Crystal; Space group; Functional; Result
RbClF; I4/mmm; HSE06; volume of the unit cell (Z = 4) 308.8 Å³
Ag3Cu2La; P6/mmm; HSE03+SOC; "unit cell volume 117.5 Å³; number of formula units Z 1; volume per atom 19.58 Å³"
CH4N2Se; P4/nmm; rev-vdW-DF2; "unit-cell volume (16 atoms) 191.7 Å³; volume per atom 11.98 Å³"
double perovskite InNaCs2Cl6; -; GGA-PBEsol; "cell volume 1152 Å³; number of atoms in the cell 40; volume per atom 28.79 Å³"
Be2PO6B; P21; r²SCAN; "conventional cell volume 230.6 Å³; number of atoms in the cell 20; volume per atom 11.53 Å³"
Cd3Sn2SeTe4; R-3m; r2SCAN+rVV10; conventional cell volume (hexagonal axes, 30 atoms) 843.7 Å³
LiBS2; I-42d; HSE06; "cell volume V 234.0 Å³; number of formula units Z 4; volume per atom 14.62 Å³"
Zr6VPb; Pm-3; GGA-PBE; cell volume (8 atoms) 176.6 Å³